Task: estimate the r2SCANh result for zircon-type ErPO4 (remark: the highest of several in any direction).
Answer: zone-center LO phonon frequency 1211 cm⁻¹

Task: estimate the BLYP result for spinel ZnCo2O4 (remark: the highest of several).
Answer: zone-center LO phonon frequency 614 cm⁻¹